MnAlSb2O6 (space group #1)
functional: r2SCAN
remark: the magnetic order is undecided
magnetic moment: 4.0 μB/formula unit

Cr4SnSe8 (space group #166)
functional: r2SCAN
net magnetic moment: 0.00 μB/formula unit